Calculations on NiAl2 (Fm-3m) with SevenNet-0 (machine-learned potential) yield a conventional cell volume of 178.3 Å³, a number of formula units Z of 4 and a volume per atom of 14.86 Å³.

With DFT-PBEsol, we obtain for HfNbCN (No. 123) a volume of the unit cell (Z = 1) of 44.81 Å³.

Calculations on Hg4SSe3 (P-43m) with MS0 yield a unit-cell volume of 227.1 Å³, a number of formula units Z of 1 and a volume per atom of 28.39 Å³.

Calculations on Co2ZrGe (No. 62) with DFT-r2SCAN yield a conventional cell volume (Z = 4) of 230.7 Å³.

With r2SCAN+rVV10, we obtain for Ta4As3Te2 (No. 160) a unit-cell volume (hexagonal axes, Z = 3) of 548.1 Å³.

With DFT-PBE, we obtain for palmierite-type Ba3Nb2O8 (R-3m) a unit cell volume (hexagonal axes) of 698.9 Å³ and a number of atoms in the cell of 39.

Calculations on KRhGeS4 (Imma) with MACE-MPA-0 (machine-learned potential) yield a cell volume V (28 atoms) of 617.1 Å³ and a volume per atom of 22.04 Å³.

Calculations on BaC2O4·H2O (C2/m) with DFT-r2SCAN yield a unit cell volume of 468.0 Å³ and a number of atoms in the cell of 40.

With HSE12s, we obtain for Pt7Sn (Fm-3m) a unit-cell volume (32 atoms) of 498.4 Å³.

With PET-OMat-S (machine-learned potential), we obtain for IrCd4 (No. 68) a unit cell volume (20 atoms) of 490.7 Å³.

With DFT-r2SCAN, we obtain for Cu2SnS3 (No. 36) a unit cell volume of 479.5 Å³, a number of formula units Z of 4 and a volume per atom of 19.98 Å³.

With MACE-MPA-0+D3(BJ) (machine-learned potential), we obtain for Sc3AlO6 (No. 8) a unit cell volume of 225.1 Å³, a number of atoms in the cell of 20 and a volume per atom of 11.26 Å³.